When Al2Nb5C3 (space group No. 166) is calculated with r²SCAN, the nearest neighbours (Nb–C) is 2.18 Å and the nearest neighbours (Nb–Al) is 2.87 Å.
When YLiSiO4 (space group No. 14) is calculated with r²SCAN, the nearest neighbours (Si–O) is 1.63 Å, the nearest neighbours (Li–O) is 1.92 Å and the nearest neighbours (Y–O) is 2.28 Å.